Simulation summary

formula; space group; functional; remark; magnetic moment [μB per formula unit]
Mg₂Be₂As₃; R3̄m; r2SCAN; -; 0.00
Sc₁₃Fe₂Sb₃; P6̄; PBE; -; 0.86
La₂Mn₇O₁₀; P1̄; r2SCAN+U; -; 0.00
TiV₂NbO₈; Cmmm; SCAN; another spin order may be lower; 3.0
La₃Mg₂Ga₉; Immm; PBEsol; -; 0.00